First-principles data

We ran r²SCAN on MgAg4Au4 in I4/mmm, no. 139 and found that its R at λ = 450 nm is 53 %, its R at λ = 550 nm is 81 %, its R at λ = 633 nm is 89 % and its R at λ = 650 nm is 90 %. When BaZnO2 in P3121, no. 152 is calculated with r2SCAN0, the formation energy is -2.29 eV/atom. We ran HSE on Ag2B2SeS3 in P1, no. 1 (remark: doubtful: it relaxed to a cell whose proportions differ from the given one's by over 8%) and found that its calculated band gap is 2.78 eV. We ran r2SCAN+U on BiNiO4 in I41md and found that its cell volume per atom is 11.7 Å^3/atom.